When GaMg2La3 [P-3m1] is calculated with r²SCAN, the E_form is -0.29 eV atom⁻¹.
We ran RPA@r2SCAN on IrCa2H5 [I4mm] and found that its E_form is -0.62 eV atom⁻¹.